DFT results

compound, symmetry, theory, Re εr at 633 nm wavelength, Im(ε) at 633 nm
ordered LaHf₀.₅Zr₀.₅P₂, P2/m, r²SCAN, 8.3, 6.8
B2 uranium antimonide, -, r2SCAN+rVV10, 6.2, 21